1. NOTe₂Y₃ (space group Pnma), temp. 300 K: DFT (r2SCAN) lattice contribution to the thermal conductivity along a within one grain of size 100 nm 0.98 W m-1 K-1, single-grain lattice thermal conductivity κl (b axis, 100 nm grain) 3.9 W m-1 K-1, lattice contribution to the thermal conductivity along c within one grain of size 100 nm 1.3 W m-1 K-1
2. lanthanum oxyselenide (space group P-3m1), temp. 600 K: DFT (r2SCAN) lattice contribution to the thermal conductivity along a within one grain of size 100 nm 3.8 W m-1 K-1, single-grain lattice thermal conductivity κl (b axis, 100 nm grain) 3.8 W m-1 K-1, lattice contribution to the thermal conductivity along c within one grain of size 100 nm 2.9 W m-1 K-1
3. CoGeO₆Ru (space group P-31c), temp. 600 K: r2SCAN+U (remark: metallic, and in good metals electrons carry most of the heat; the lattice part leaves out scattering by electrons, so may be too high) lattice contribution to the thermal conductivity along a within one grain of size 100 nm 3.5 W m-1 K-1, single-grain lattice thermal conductivity κl (b axis, 100 nm grain) 3.5 W m-1 K-1, lattice contribution to the thermal conductivity along c within one grain of size 100 nm 2.6 W m-1 K-1
4. Cd₂NaP₃Zn₂ (space group R-3m), temp. 300 K: DFT (r2SCAN) lattice contribution to the thermal conductivity along a within one grain of size 100 nm 3.2 W m-1 K-1, single-grain lattice thermal conductivity κl (b axis, 100 nm grain) 3.2 W m-1 K-1, lattice contribution to the thermal conductivity along c within one grain of size 100 nm 0.61 W m-1 K-1
5. Al₄B₂CoO₁₀ (space group P2₁/c), temp. 600 K: r2SCAN+U lattice contribution to the thermal conductivity along a within one grain of size 100 nm 4.6 W m-1 K-1, single-grain lattice thermal conductivity κl (b axis, 100 nm grain) 5.8 W m-1 K-1, lattice contribution to the thermal conductivity along c within one grain of size 100 nm 4.6 W m-1 K-1
6. silicon(IV) sulfide (space group Pna2₁), temp. 300 K: DFT (r2SCAN) lattice contribution to the thermal conductivity along a within one grain of size 100 nm 4.8 W m-1 K-1, single-grain lattice thermal conductivity κl (b axis, 100 nm grain) 3.5 W m-1 K-1, lattice contribution to the thermal conductivity along c within one grain of size 100 nm 5.3 W m-1 K-1
7. Ac₂NaTe₄Tl (space group P2/m), temp. 300 K: r2SCAN+rVV10 lattice contribution to the thermal conductivity along a within one grain of size 100 nm 0.75 W m-1 K-1, single-grain lattice thermal conductivity κl (b axis, 100 nm grain) 0.94 W m-1 K-1, lattice contribution to the thermal conductivity along c within one grain of size 100 nm 0.57 W m-1 K-1
8. NNaSn (space group P6₃mc), temp. 600 K: r2SCAN+rVV10 lattice contribution to the thermal conductivity along a within one grain of size 100 nm 7.4 W m-1 K-1, single-grain lattice thermal conductivity κl (b axis, 100 nm grain) 7.4 W m-1 K-1, lattice contribution to the thermal conductivity along c within one grain of size 100 nm 1.3 W m-1 K-1
9. Co₃Mg₂O₈ (space group P-1), temp. 600 K: r2SCAN+U lattice contribution to the thermal conductivity along a within one grain of size 100 nm 7.4 W m-1 K-1, single-grain lattice thermal conductivity κl (b axis, 100 nm grain) 7.9 W m-1 K-1, lattice contribution to the thermal conductivity along c within one grain of size 100 nm 5.3 W m-1 K-1
10. AgZnIrF6 (space group P-31c), at 300 K: DFT (r2SCAN) lattice contribution to the thermal conductivity along a within one grain of size 100 nm 1.7 W m-1 K-1, single-grain lattice thermal conductivity κl (b axis, 100 nm grain) 1.7 W m-1 K-1, lattice contribution to the thermal conductivity along c within one grain of size 100 nm 0.75 W m-1 K-1
11. vanadyl arsenate (space group P2₁/c), temp. 300 K: r2SCAN+rVV10 lattice contribution to the thermal conductivity along a within one grain of size 100 nm 7.2 W m-1 K-1, single-grain lattice thermal conductivity κl (b axis, 100 nm grain) 1.8 W m-1 K-1, lattice contribution to the thermal conductivity along c within one grain of size 100 nm 6.7 W m-1 K-1
12. SSe₃Sn₂ (space group Pm), temp. 300 K: r2SCAN+rVV10 lattice contribution to the thermal conductivity along a within one grain of size 100 nm 0.63 W m-1 K-1, single-grain lattice thermal conductivity κl (b axis, 100 nm grain) 6.1 W m-1 K-1, lattice contribution to the thermal conductivity along c within one grain of size 100 nm 5.8 W m-1 K-1